Calculated properties

When TlScO$_{2}$ [R$\bar{3}$m] is calculated with DFT (r2SCAN), the mass density is 7.98 g/cc. We ran DFT (r2SCAN) on U2IrC2 [I4/mmm] and found that its mass density is 15.05 g/cc, its E$_{hull}$ (compound itself excluded from the hull) is -32 meV atom⁻¹, its cohesive energy is 7.12 eV/atom and its density of states at the Fermi energy is 0.67 per eV per atom. We ran r2SCAN+U on NaMnF$_{3}$ [Pnma] and found that its mass density is 3.55 g/cc and its E$_{hull}$ (compound itself excluded from the hull) is -8 meV atom⁻¹. In experiments on it, the density is 3.48 g/cm³. We ran DFT (r2SCAN) on MgZr [Pm$\bar{3}$m] and found that its mass density is 4.39 g/cc, its cohesive energy is 3.62 eV/atom and its density of states at the Fermi energy is 0.48 per eV per atom. When LiBaNiGe [Cmcm] is calculated with DFT (r2SCAN), the mass density is 4.09 g/cc, the cohesive energy is 3.34 eV/atom and the density of states at the Fermi energy is 0.455 per eV per atom. We ran DFT (r2SCAN) on NbO$_{2}$Br [Ama2] and found that its mass density is 4.71 g/cc, its E$_{hull}$ (compound itself excluded from the hull) is -9 meV atom⁻¹ and its cohesive energy is 5.71 eV/atom. We ran DFT (r2SCAN) on spinel CoRh$_{2}$S$_{4}$ and found that its mass density is 5.51 g/cc, its E$_{hull}$ (compound itself excluded from the hull) is -18 meV atom⁻¹ and its cohesive energy is 4.53 eV/atom. When Cs$_{2}$AuSn [F$\bar{4}$3m] (non-spin-polarized) is calculated with DFT (r2SCAN), the mass density is 4.60 g/cc and the cohesive energy is 2.30 eV/atom.